Crystal, Symmetry, Theory, Result
Be2SiTe4, No. 82, r²SCAN+rVV10, volume of the conventional unit cell 362.9 Å³; number of formula units Z 2
AlH4Na, No. 14, r2SCAN, cell volume V (Z = 2) 120.5 Å³
Ge3Sn3Si2, Cm, PET-MAD-S 1.6 (machine-learned potential), unit cell volume 447.4 Å³; number of atoms in the cell 16; volume per atom 27.96 Å³
ordered Y2In2Al0.5Ga0.5N5, No. 6, PBEsol, unit cell volume 250.3 Å³; number of atoms in the cell 20
Au5HfY4, No. 123, MACE-MPA-0 (machine-learned potential), unit cell volume 227.7 Å³; number of formula units Z 1; volume per atom 22.77 Å³
MgNi6O7, No. 148, r²SCAN+U, unit cell volume (hexagonal axes) 384.7 Å³; number of formula units Z 3
HgPbSe2, No. 187, PBE+D3(BJ), unit-cell volume 270.0 Å³; number of formula units Z 2
UNI, P4/nmm, rVV10, unit cell volume 146.9 Å³; number of formula units Z 2
AgCuTi2Zr2, No. 99, LDA, unit cell volume (Z = 1) 102.6 Å³
CuScF2Cl2, P4mm, PBE+D3(BJ), cell volume V (6 atoms) 99.46 Å³; volume per atom 16.58 Å³
LiNa5O7Si2, No. 1, r2SCAN, cell volume 181.5 Å³; number of atoms in the cell 15; volume per atom 12.10 Å³
Li3S3Sc2Te3Y, No. 157, HSE06, cell volume (12 atoms) 295.9 Å³
BeCd3Te4, No. 160, r²SCAN+rVV10, unit cell volume (hexagonal axes) 756.2 Å³; number of atoms in the cell 24
CmPS3, No. 2, r²SCAN+rVV10, volume of the unit cell (20 atoms) 490.2 Å³; volume per atom 24.51 Å³
Nb2Ni2Zn3, No. 12, PBEsol, unit-cell volume (14 atoms) 193.0 Å³
MoP2V, No. 44, rVV10, volume of the unit cell 114.1 Å³; number of atoms in the cell 8
LiO4Ti3, No. 12, r2SCAN, unit cell volume (16 atoms) 145.4 Å³
Rb4SnO4, P-1, MACE-MPA-0 (machine-learned potential), cell volume (18 atoms) 429.9 Å³
AlGa2P3, No. 8, PET-OMat-S+D3(BJ) (machine-learned potential), cell volume V (24 atoms) 484.8 Å³
MoS4W, No. 8, r²SCAN+D3(BJ), unit cell volume 429.3 Å³; number of formula units Z 4
InKO6Te2, No. 62, PBEsol, cell volume (40 atoms) 637.2 Å³
CsRbSe2, No. 26, PBEsol, unit cell volume 276.0 Å³; number of formula units Z 2
Li6O7V2, No. 15, r²SCAN+rVV10, conventional cell volume 516.6 Å³; number of formula units Z 4
In2GaAl2As5, I-4m2, LDA, unit cell volume 486.0 Å³; number of formula units Z 2